Computed values

formula	symmetry	case	theory	remark	result
Ag₅Nb₈O₂₄	P222, No. 16	-	r2SCAN meta-GGA	-	atomic volume 13 Å³ per atom
chalcopyrite MgSiAs2	I-42d	-	HSE06 with spin–orbit coupling	-	Seebeck coefficient along a at zero doping and T = 900 K -329 uV/K; intrinsic c-axis thermopower at 900 K -226 uV/K
amorphous Zr53Hf32Si15 oxynitride with 38% N	-	-	r2SCAN+rVV10	a learned potential made the glass	density ρ 6.61 g/cm^3
ScMn₂Al₄	I4/mmm, No. 139	fixed ScMn₂Ga₄ cell	r2SCAN meta-GGA	-	incompressibility 88 GPa
Pb₂CdSnS₄	Pmm2, No. 25	-	HSE06 hybrid DFT	-	calculated VBM–CBM gap 0.2 eV
Cu3SbS4	P-43m	-	r2SCAN meta-GGA	-	average partial charge on copper by Bader partitioning 0.56 e; average partial charge on antimony by Bader partitioning 1.42 e; average partial charge on sulfur by Bader partitioning -0.77 e
CrO₂F₂	P2₁/c, No. 14	holes	r2SCAN with spin–orbit coupling	The holes are so heavy that they may hop rather than move in bands, which the calculation assumes	(S²σ/τ)_max at T = 600 K 5.6 ×10¹⁰ W/(m K² s); (S²σ/τ)_max at T = 900 K 4.9 ×10¹⁰ W/(m K² s)
Cs₂RbInBi₂	Ibam, No. 72	-	r2SCAN+rVV10	-	shortest In–Bi distance 3.01 Å; shortest Rb–Bi distance 3.66 Å; shortest Cs–Bi distance 3.82 Å
Ba₆Ti₄O₁₃(O₂)	P4/nmm, No. 129	-	r2SCAN+rVV10	-	formation enthalpy -3.3 eV per atom
YPdAuAg	I-4m2, No. 119	-	PET-MAD-S 1.6 (machine-learned potential)	without LO-TO splitting	highest optical phonon frequency at Γ 171 1/cm
Zr3Ir2Sn3	P-62m	-	r2SCAN meta-GGA	-	Sn 5p electron count per atom (filled states) 2.8; E_F-referenced center of mass of the occupied Sn 5p partial DOS -3.48 eV
diamond cubic Si	Fd-3m	Se on Si's site next to Sn on Si's site	HSE06 hybrid DFT	shallow levels aren't counted	maximum stable defect charge q 2 e; lowest stable charge state q_min 0 e
Cs₃ScCl₆	C2/c, No. 15	-	r2SCAN+rVV10	-	electron DOS effective mass 9.5 m₀; N_c at room temperature 7.3e+20 per cm³; E_CB2 − E_CB1 0.00 eV; m_h* 8.3 m₀; m*_DOS,h 6.5 m₀; valence band effective density of states N_v at room temperature 4.2e+20 per cm³
alpha-Ce₃Al	-	-	DFT-LDA	-	spin contribution to the Ce magnetic moment 0.00 μ_B
TaNi₂Zn	Fm-3m, No. 225	-	r2SCAN meta-GGA	-	shortest Ni–Zn distance 2.55 Å; shortest Ta–Ni distance 2.55 Å
Pa₆UN₁₂	R-3, No. 148	-	HSE06 hybrid DFT	-	calculated min. direct gap 2.77 eV; calculated energy gap including spin-orbit interaction 2.62 eV; calculated direct band gap with SOC 2.62 eV